formula & symmetry & method & result \\
\hline
monoclinic Ag$_{2}$ZnSiS$_{4}$ & Pc & r²SCAN & volume of the unit cell (16 atoms) 333.4 Å³; volume per atom 20.84 Å³ \\
tetragonal Ca$_{2}$Rh$_{3}$IrGe$_{4}$ & P$\bar{4}$m2 & r²SCAN & volume of the conventional unit cell 178.9 Å³; number of formula units Z 1 \\
hexagonal HfSiO$_{4}$ (hafnium orthosilicate) & P6$_{3}$mc & GGA-PBEsol & cell volume (12 atoms) 280.3 Å³ \\
TlBiF4 & P4/mmm & GGA-PBEsol & volume of the unit cell 104.4 Å³; number of formula units Z 1 \\
BS & P-3m1 & r²SCAN+D3(BJ) & unit cell volume 55.12 Å³; number of atoms in the cell 4 \\
rhombohedral FrRb$_{2}$Ag$_{3}$P$_{2}$ & R$\bar{3}$m & LAK & unit cell volume (hexagonal axes, Z = 3) 746.3 Å³ \\
tetragonal NiPd & P4/nmm & EAM (force field) & unit-cell volume (4 atoms) 52.11 Å³ \\
orthorhombic AlIrTa$_{2}$O$_{8}$ & Cmm2 & PBE0 & volume of the conventional unit cell (Z = 2) 257.0 Å³ \\
orthorhombic LiMn(HPO$_{4}$)$_{2}$ & P2$_{1}$2$_{1}$2 & r²SCAN+U & unit cell volume 281.4 Å³; number of atoms in the cell 28 \\
L12 Pt3Ge & Pm-3m & rVV10 & conventional cell volume (4 atoms) 64.66 Å³ \\
triclinic CuHg$_{2}$GaTe$_{2}$SeS & P1 & r²SCAN+SOC & volume of the conventional unit cell (8 atoms) 217.1 Å³; volume per atom 27.14 Å³ \\
orthorhombic BaAlCuS$_{3}$ & Cmcm & GGA-PBEsol & unit cell volume (Z = 4) 467.0 Å³ \\
monoclinic InGa$_{2}$AlP$_{4}$ & Cm & PET-MAD-S 1.6+D3(BJ) (machine-learned potential) & unit cell volume 341.3 Å³; number of atoms in the cell 16 \\
tetragonal CSi$_{5}$ & I$\bar{4}$m2 & GFN1-xTB (tight binding) & unit cell volume (Z = 2) 214.3 Å³; volume per atom 17.86 Å³ \\
Cu4Sn3Bi & Pmm2 & MACE-MPA-0 (machine-learned potential) & unit cell volume (8 atoms) 160.1 Å³ \\
Si3CSn2 & Imm2 & HSE & volume of the conventional unit cell (12 atoms) 245.7 Å³ \\
B20 RuGe & - & GGA-PBEsol & conventional cell volume (8 atoms) 112.7 Å³ \\
orthorhombic Li$_{2}$La$_{2}$PbSi$_{2}$ & Cmc2$_{1}$ & PET-OMat-S (machine-learned potential) & cell volume 654.1 Å³; number of atoms in the cell 28; volume per atom 23.36 Å³ \\
monoclinic Ag$_{2}$InGaGeO$_{6}$ & C2 & r²SCAN & volume of the conventional unit cell 298.8 Å³; number of formula units Z 2; volume per atom 13.58 Å³ \\
delafossite ScAgO$_{2}$ & - & SevenNet-l3i5 (machine-learned potential) & conventional cell volume (hexagonal axes, 12 atoms) 170.6 Å³ \\
CsRb2Mn2F7 & I4/mmm & PBE+U & conventional cell volume (Z = 2) 432.2 Å³ \\
Zr3Ti3C4 & P3m1 & PET-OMat-S (machine-learned potential) & cell volume (10 atoms) 142.5 Å³; volume per atom 14.25 Å³ \\
indium vanadate-I & - & r²SCAN & unit cell volume (48 atoms) 662.9 Å³ \\
tetragonal Ru$_{2}$Pt$_{2}$NiAl$_{5}$ & P4/mmm & r²SCAN & cell volume 133.8 Å³; number of formula units Z 1; volume per atom 13.38 Å³ \\